r²SCAN gives HfPd6Zn5 (space group Cmmm) a volume of the unit cell (24 atoms) of 350.6 Å³ and a volume per atom of 14.61 Å³.
r²SCAN gives Hf2ZrC2N (space group I4mm) a volume of the unit cell (12 atoms) of 148.6 Å³.
SevenNet-l3i5 (machine-learned potential) predicts that YSc2In2N5 (space group Imm2) has a volume of the unit cell (20 atoms) of 257.0 Å³.
HSE06+D3 predicts that BiTeBr (space group P3m1) has a volume of the unit cell of 98.73 Å³, a number of atoms in the cell of 3 and a volume per atom of 32.91 Å³.
GGA-PBEsol gives Sc2ZrGa2 (space group P4/mbm) a volume of the unit cell of 194.2 Å³ and a number of formula units Z of 2.
GGA-PBE predicts that DyIrCo2 (space group R-3m) has a volume of the unit cell (hexagonal axes, Z = 9) of 558.4 Å³.
r²SCAN predicts that Ti7W6 (space group R-3m) has a volume of the unit cell (hexagonal axes) of 662.3 Å³ and a number of atoms in the cell of 39.
MACE-MPA-0 (machine-learned potential) gives tetragonal AgGaS2 a volume of the unit cell of 355.6 Å³ and a number of atoms in the cell of 16.
GGA-PBEsol gives PbSi3 (space group P3m1) a volume of the unit cell (Z = 1) of 96.68 Å³ and a volume per atom of 24.17 Å³.
DFT-LDA gives SnCl2O3S2 (space group P3121) (remark: doubtful: it relaxed to a cell whose proportions differ from the given one's by over 8%) a volume of the unit cell (Z = 3) of 412.8 Å³.
MACE-MPA-0 (machine-learned potential) predicts that ReO3-type AlF3 has a volume of the unit cell of 48.32 Å³ and a number of formula units Z of 1.
PET-MAD-S 1.6+D3(BJ) (machine-learned potential) predicts that CsNa2NbSe4 (space group I-42m) has a volume of the unit cell of 516.4 Å³ and a number of atoms in the cell of 16.
DFT-LDA gives TaAu2Cu (space group P4mm) a volume of the unit cell (4 atoms) of 61.44 Å³.
r²SCAN+rVV10 gives Ge2Te3 (space group R-3) a volume of the unit cell (hexagonal axes) of 4070 Å³, a number of formula units Z of 24 and a volume per atom of 33.92 Å³.
GGA-PBEsol gives Hg6S3Se2Te (space group R3m) a volume of the unit cell (hexagonal axes, Z = 3) of 1012 Å³.
rVV10 gives ordered In1.5Ga0.5Te5 (space group Cm) a volume of the unit cell (28 atoms) of 988.7 Å³.
r²SCANh gives CaCd11Zn4S16 (space group I-42m) a volume of the unit cell (Z = 2) of 1540 Å³.
r²SCAN+rVV10 predicts that SrTeSe3 (space group Pnma) has a volume of the unit cell (20 atoms) of 538.6 Å³.
vdW-DF predicts that LiCl (space group I4/mmm) has a volume of the unit cell (8 atoms) of 175.6 Å³ and a volume per atom of 21.95 Å³.
PET-OMat-S (machine-learned potential) predicts that TbAg2Ga (space group Fm-3m) has a volume of the unit cell of 320.7 Å³ and a number of atoms in the cell of 16.
r²SCAN gives Er2Au2Sn (space group P42/mnm) a volume of the unit cell of 450.8 Å³ and a number of formula units Z of 4.
DFT-LDA gives HfV2 (space group I4/mmm) a volume of the unit cell (6 atoms) of 91.71 Å³.
r²SCAN+rVV10 gives BaPtSb (space group I41md) a volume of the unit cell of 344.2 Å³ and a number of atoms in the cell of 12.
r²SCAN gives Ni2F7 (space group I4/mmm) a volume of the unit cell of 214.6 Å³ and a number of atoms in the cell of 18.